Computed values

crystal & space group & method & result \\
\hline
BaSr4Mg5 & P4/mmm & DFT (r2SCAN) & field gradient Vzz (Ba) -3.76 ×10²¹ V/m²; field gradient's asymmetry (Ba) 0.00; quadrupole coupling size (Ba) 21.4 MHz; highest NQR line (Ba) 10.7 MHz \\
orthorhombic dicalcium silicide & - & DFT (r2SCAN) & field gradient Vzz (Si) 0.48 ×10²¹ V/m²; field gradient's asymmetry (Si) 0.50 \\
KPbPu2Cl8 & P2/m & r2SCAN+U & field gradient Vzz (K) 0.50 ×10²¹ V/m²; field gradient's asymmetry (K) 0.99; quadrupole coupling size (K) 0.722 MHz; highest NQR line (K) 0.416 MHz; field gradient Vzz (Pb) 13.3 ×10²¹ V/m²; field gradient's asymmetry (Pb) 0.03 \\
BaCrF$_{6}$In & P3m1, no. 156 & r2SCAN+U & field gradient Vzz (Ba) -1.84 ×10²¹ V/m²; field gradient's asymmetry (Ba) 0.00; quadrupole coupling size (Ba) 10.5 MHz; highest NQR line (Ba) 5.24 MHz; field gradient Vzz (In) -0.88 ×10²¹ V/m²; field gradient's asymmetry (In) 0.00 \\
Ag$_{2}$BrCl$_{2}$Cu & Cmc2$_{1}$, no. 36 & r2SCAN+rVV10 & field gradient Vzz (Br) -20.5 ×10²¹ V/m²; field gradient's asymmetry (Br) 0.50; quadrupole coupling size (Br) 153 MHz; highest NQR line (Br) 79.7 MHz; field gradient Vzz (Cl) 7.88 ×10²¹ V/m²; field gradient's asymmetry (Cl) 0.59 \\
La2PdSn4 & Amm2 & DFT (r2SCAN) & field gradient Vzz (Pd) 1.00 ×10²¹ V/m²; field gradient's asymmetry (Pd) 0.45; quadrupole coupling size (Pd) 15.9 MHz; highest NQR line (Pd) 4.61 MHz \\
Br$_{8}$H$_{2}$KOs & P-1, no. 2 & r2SCAN+rVV10 & field gradient Vzz (K) -1.54 ×10²¹ V/m²; field gradient's asymmetry (K) 0.33; quadrupole coupling size (K) 2.25 MHz; highest NQR line (K) 1.15 MHz; field gradient Vzz (H) 1.51 ×10²¹ V/m²; field gradient's asymmetry (H) 0.02 \\
Ba$_{2}$CaCu$_{2}$MoO$_{8}$ & P4/mmm, no. 123 & r2SCAN+U & field gradient Vzz (Mo) -16.3 ×10²¹ V/m²; field gradient's asymmetry (Mo) 0.00; quadrupole coupling size (Mo) 8.68 MHz; highest NQR line (Mo) 2.61 MHz \\
Sr3Au4In2 & C2/m & DFT (r2SCAN) & field gradient Vzz (In) -10.2 ×10²¹ V/m²; field gradient's asymmetry (In) 0.91; quadrupole coupling size (In) 191 MHz; highest NQR line (In) 29.5 MHz \\
Br$_{6}$LiMgSc & P-31c, no. 163 & r2SCAN+rVV10 & field gradient Vzz (Li) -0.017 ×10²¹ V/m²; field gradient's asymmetry (Li) 0.00; quadrupole coupling size (Li) 0.017 MHz; highest NQR line (Li) 0.008 MHz; field gradient Vzz (Mg) 0.008 ×10²¹ V/m²; field gradient's asymmetry (Mg) 0.00 \\
BaNb$_{2}$O$_{8}$Ti & C2/m, no. 12 & DFT (r2SCAN) & field gradient Vzz (Ba) -14.6 ×10²¹ V/m²; field gradient's asymmetry (Ba) 0.57; quadrupole coupling size (Ba) 83.4 MHz; highest NQR line (Ba) 43.9 MHz; field gradient Vzz (Ti) -3.40 ×10²¹ V/m²; field gradient's asymmetry (Ti) 0.09 \\
LaSiY & I4/mmm, no. 139 & DFT (r2SCAN) & field gradient Vzz (La) -0.71 ×10²¹ V/m²; field gradient's asymmetry (La) 0.00; quadrupole coupling size (La) 3.53 MHz; highest NQR line (La) 0.757 MHz; field gradient Vzz (Y) 8.37 ×10²¹ V/m²; field gradient's asymmetry (Y) 0.68 \\
I$_{2}$LiO$_{8}$V & P2$_{1}$/c, no. 14 & DFT (r2SCAN) & field gradient Vzz (Li) -0.078 ×10²¹ V/m²; field gradient's asymmetry (Li) 0.66; quadrupole coupling size (Li) 0.076 MHz; highest NQR line (Li) 0.040 MHz; field gradient Vzz (V) -4.74 ×10²¹ V/m²; field gradient's asymmetry (V) 0.39 \\
Chevrel-phase KMo$_{6}$S$_{8}$ & - & DFT (r2SCAN) & field gradient Vzz (K) -2.83 ×10²¹ V/m²; field gradient's asymmetry (K) 0.00; quadrupole coupling size (K) 4.13 MHz; highest NQR line (K) 2.07 MHz; field gradient Vzz (Mo) -2.19 ×10²¹ V/m²; field gradient's asymmetry (Mo) 0.50 \\
Mn2I3Cl & C2/m & r2SCAN+U+rVV10 & field gradient Vzz (Cl) -4.56 ×10²¹ V/m²; field gradient's asymmetry (Cl) 0.41; quadrupole coupling size (Cl) 9.01 MHz; highest NQR line (Cl) 4.62 MHz \\
GaGePt$_{2}$Y & P4/nmm, no. 129 & DFT (r2SCAN) & field gradient Vzz (Ge) -6.39 ×10²¹ V/m²; field gradient's asymmetry (Ge) 0.00; quadrupole coupling size (Ge) 30.3 MHz; highest NQR line (Ge) 5.05 MHz \\
Al$_{7}$Au$_{3}$Sc & R-3c, no. 167 & DFT (r2SCAN) & field gradient Vzz (Sc) 0.87 ×10²¹ V/m²; field gradient's asymmetry (Sc) 0.00; quadrupole coupling size (Sc) 4.65 MHz; highest NQR line (Sc) 0.997 MHz \\
Ca$_{2}$GaSi & Amm2, no. 38 & DFT (r2SCAN) & field gradient Vzz (Ga) -2.94 ×10²¹ V/m²; field gradient's asymmetry (Ga) 0.72; quadrupole coupling size (Ga) 12.2 MHz; highest NQR line (Ga) 6.58 MHz; field gradient Vzz (Si) 1.31 ×10²¹ V/m²; field gradient's asymmetry (Si) 0.81 \\
C$_{4}$Ca$_{2}$LaRu & C2/m, no. 12 & DFT (r2SCAN) & field gradient Vzz (Ca) -2.40 ×10²¹ V/m²; field gradient's asymmetry (Ca) 0.48; quadrupole coupling size (Ca) 2.36 MHz; highest NQR line (Ca) 0.494 MHz; field gradient Vzz (La) 25.4 ×10²¹ V/m²; field gradient's asymmetry (La) 0.62 \\
F$_{6}$InMoZn & P312, no. 149 & r2SCAN+U & field gradient Vzz (Zn) 1.62 ×10²¹ V/m²; field gradient's asymmetry (Zn) 0.00; quadrupole coupling size (Zn) 4.78 MHz; highest NQR line (Zn) 1.43 MHz; field gradient Vzz (In) -2.51 ×10²¹ V/m²; field gradient's asymmetry (In) 0.00 \\
BaBiGaO$_{4}$ & P2$_{1}$/m, no. 11 & DFT (r2SCAN) & field gradient Vzz (Ba) -10.4 ×10²¹ V/m²; field gradient's asymmetry (Ba) 0.24; quadrupole coupling size (Ba) 59.6 MHz; highest NQR line (Ba) 30.1 MHz; field gradient Vzz (Bi) -59.0 ×10²¹ V/m²; field gradient's asymmetry (Bi) 0.05 \\
GaRu$_{6}$Zr$_{5}$ & Immm, no. 71 & DFT (r2SCAN) & field gradient Vzz (Ga) 0.43 ×10²¹ V/m²; field gradient's asymmetry (Ga) 0.68; quadrupole coupling size (Ga) 1.77 MHz; highest NQR line (Ga) 0.948 MHz \\
C14 Laves phase CsNa$_{2}$ & - & DFT (r2SCAN) & field gradient Vzz (Cs) -0.89 ×10²¹ V/m²; field gradient's asymmetry (Cs) 0.00; quadrupole coupling size (Cs) 0.074 MHz; highest NQR line (Cs) 0.016 MHz \\
CoSiW & Pnma, no. 62 & DFT (r2SCAN) & field gradient Vzz (Si) -0.65 ×10²¹ V/m²; field gradient's asymmetry (Si) 0.38 \\
Al$_{4}$Mn$_{3}$Ni & P4/mmm, no. 123 & DFT (r2SCAN) & field gradient Vzz (Ni) 1.37 ×10²¹ V/m²; field gradient's asymmetry (Ni) 0.00; quadrupole coupling size (Ni) 5.35 MHz; highest NQR line (Ni) 2.68 MHz \\
Fe$_{2}$NiV & R-3m, no. 166 & DFT (r2SCAN) & field gradient Vzz (Fe) -3.03 ×10²¹ V/m²; field gradient's asymmetry (Fe) 0.11; field gradient Vzz (Ni) 1.38 ×10²¹ V/m²; field gradient's asymmetry (Ni) 0.33; quadrupole coupling size (Ni) 5.41 MHz; highest NQR line (Ni) 2.75 MHz \\
GeNiPr & Pnma, no. 62 & DFT (r2SCAN) & field gradient Vzz (Ni) -2.47 ×10²¹ V/m²; field gradient's asymmetry (Ni) 0.89; quadrupole coupling size (Ni) 9.67 MHz; highest NQR line (Ni) 5.44 MHz; field gradient Vzz (Ge) 4.47 ×10²¹ V/m²; field gradient's asymmetry (Ge) 0.37 \\
BaK$_{2}$O$_{7}$Pu$_{2}$ & I4/mmm, no. 139 & r2SCAN+U & field gradient Vzz (K) -1.24 ×10²¹ V/m²; field gradient's asymmetry (K) 0.05; quadrupole coupling size (K) 1.81 MHz; highest NQR line (K) 0.907 MHz; field gradient Vzz (Ba) -1.46 ×10²¹ V/m²; field gradient's asymmetry (Ba) 0.13 \\
(NH4)2PuCl6 & Fm-3m & r2SCAN+rVV10 & field gradient Vzz (N) -0.055 ×10²¹ V/m²; field gradient's asymmetry (N) 0.00; quadrupole coupling size (N) 0.027 MHz; highest NQR line (N) 0.020 MHz; field gradient Vzz (H) 3.09 ×10²¹ V/m²; field gradient's asymmetry (H) 0.00 \\
Ba$_{2}$CaPtSr & P4/mmm, no. 123 & DFT (r2SCAN) & field gradient Vzz (Ba) -9.00 ×10²¹ V/m²; field gradient's asymmetry (Ba) 0.25; quadrupole coupling size (Ba) 51.4 MHz; highest NQR line (Ba) 26.0 MHz; field gradient Vzz (Ca) -4.30 ×10²¹ V/m²; field gradient's asymmetry (Ca) 0.00 \\
ilmenite-type O$_{3}$SnTi & - & r2SCAN+rVV10 & field gradient Vzz (Ti) 1.20 ×10²¹ V/m²; field gradient's asymmetry (Ti) 0.00; quadrupole coupling size (Ti) 7.16 MHz; highest NQR line (Ti) 1.53 MHz; field gradient Vzz (Sn) -20.7 ×10²¹ V/m²; field gradient's asymmetry (Sn) 0.00 \\
Au$_{6}$MnSn & C2/m, no. 12 & DFT (r2SCAN) & field gradient Vzz (Mn) 1.17 ×10²¹ V/m²; field gradient's asymmetry (Mn) 0.38; quadrupole coupling size (Mn) 9.35 MHz; highest NQR line (Mn) 2.73 MHz; field gradient Vzz (Sn) 5.09 ×10²¹ V/m²; field gradient's asymmetry (Sn) 0.37 \\